Calculated properties

1. monoclinic NaLiH₂S₂ (space group Pm, monoclinic): PBE0 calculated minimum vertical band gap 5.294 eV
2. tetragonal MgZnSn₂As₄ (space group I4̄, tetragonal): r2SCAN+rVV10 shortest Zn–As distance 2.47 Å, shortest Mg–As distance 2.59 Å, shortest Sn–As distance 2.61 Å